DFT results

- AgCuMgY [F-43m]: DFT-r2SCAN permittivity at 633 nm (ε1) -8.3, permittivity at 633 nm (ε2) 5.5
- AlHf5 [Cmmm]: DFT-r2SCAN permittivity at 633 nm (ε1) -6.3, permittivity at 633 nm (ε2) 22
- Ir5LaSi2 [Immm]: DFT-r2SCAN permittivity at 633 nm (ε1) -2.2, permittivity at 633 nm (ε2) 21
- Sc4GeCSb [Cmcm]: DFT-r2SCAN permittivity at 633 nm (ε1) 9.7, permittivity at 633 nm (ε2) 14
- Y6GeSe5 [C2/m]: DFT-r2SCAN permittivity at 633 nm (ε1) 1.3, permittivity at 633 nm (ε2) 1.8
- SrGaSn2 [C2/c]: DFT-r2SCAN permittivity at 633 nm (ε1) -2.5, permittivity at 633 nm (ε2) 28
- Sc8Ru2Ga [Imm2]: DFT-r2SCAN permittivity at 633 nm (ε1) 5.5, permittivity at 633 nm (ε2) 22
- Al4Ga4Mg [I4/mmm]: DFT-r2SCAN permittivity at 633 nm (ε1) -58, permittivity at 633 nm (ε2) 25
- AuPt [R-3m]: DFT-r2SCAN permittivity at 633 nm (ε1) -15, permittivity at 633 nm (ε2) 17
- Pd2ZrTe4 [Cmcm]: DFT-r2SCAN permittivity at 633 nm (ε1) -4.0, permittivity at 633 nm (ε2) 21
- Pt4SrSi4 [I422]: DFT-r2SCAN permittivity at 633 nm (ε1) 12, permittivity at 633 nm (ε2) 9.5
- LaZn2Al3 [C2/m]: DFT-r2SCAN permittivity at 633 nm (ε1) -7.0, permittivity at 633 nm (ε2) 31
- GaHg2CuSe4 [I-4]: r2SCAN+rVV10 permittivity at 633 nm (ε1) 9.4, permittivity at 633 nm (ε2) 8.9
- AgKSbSe3 [P2_1/m]: r2SCAN+rVV10 permittivity at 633 nm (ε1) 7.4, permittivity at 633 nm (ε2) 1.6
- IrTi4S8 [C2/m]: DFT-r2SCAN permittivity at 633 nm (ε1) 4.2, permittivity at 633 nm (ε2) 9.8
- GaIrRuSi [F-43m]: DFT-r2SCAN permittivity at 633 nm (ε1) 3.9, permittivity at 633 nm (ε2) 15
- GaAu6Ba2 [P-3m1]: DFT-r2SCAN permittivity at 633 nm (ε1) -3.3, permittivity at 633 nm (ε2) 18
- Mo2W3Nb2 [R-3m]: DFT-r2SCAN permittivity at 633 nm (ε1) -2.8, permittivity at 633 nm (ε2) 26
- AuPd3Sr2Sb4 [P-4m2]: DFT-r2SCAN permittivity at 633 nm (ε1) -4.2, permittivity at 633 nm (ε2) 7.9
- PdSi [P4/nmm]: DFT-r2SCAN permittivity at 633 nm (ε1) 5.3, permittivity at 633 nm (ε2) 16
- Ca2Pt4AlSi3 [P-4m2]: DFT-r2SCAN permittivity at 633 nm (ε1) -10, permittivity at 633 nm (ε2) 12
- BaGe5 [Imma]: DFT-r2SCAN permittivity at 633 nm (ε1) 6.3, permittivity at 633 nm (ε2) 24
- Ni3CaGe2 [P6/mmm]: DFT-r2SCAN permittivity at 633 nm (ε1) -4.7, permittivity at 633 nm (ε2) 12
- La2PtGa8 [P4/mmm]: DFT-r2SCAN permittivity at 633 nm (ε1) -5.2, permittivity at 633 nm (ε2) 28
- V2Rh3Ir3 [Pm]: DFT-r2SCAN permittivity at 633 nm (ε1) 9.9, permittivity at 633 nm (ε2) 61
- Pt2NiSn [P4/mmm]: DFT-r2SCAN permittivity at 633 nm (ε1) -4.5, permittivity at 633 nm (ε2) 44
- GaNi9Sb2 [P4/mmm]: DFT-r2SCAN permittivity at 633 nm (ε1) -14, permittivity at 633 nm (ε2) 23
- Sn4Au3AgSr2 [P-4m2]: DFT-r2SCAN permittivity at 633 nm (ε1) -3.8, permittivity at 633 nm (ε2) 10
- Zr5N2 [C2/c]: DFT-r2SCAN permittivity at 633 nm (ε1) 0.31, permittivity at 633 nm (ε2) 17
- SnAg2Ca5 [I4/mcm]: DFT-r2SCAN permittivity at 633 nm (ε1) -7.6, permittivity at 633 nm (ε2) 14
- GaZnNb [Amm2]: DFT-r2SCAN permittivity at 633 nm (ε1) 7.8, permittivity at 633 nm (ε2) 24
- In3Hg4Li4 [P2/m]: DFT-r2SCAN permittivity at 633 nm (ε1) -19, permittivity at 633 nm (ε2) 15